Zr6C4As (space group Cmcm) by DFT (r2SCAN) → electrons per atom (filled shells, Zr 4d) 2.9, electrons per atom (filled shells, C 2p) 3.3, band centre from the Fermi level (filled shells, C 2p) -3.05 eV, electrons per atom (filled shells, As 4s) 1.5, band centre from the Fermi level (filled shells, As 4s) -11.85 eV, electrons per atom (filled shells, As 4p) 3.8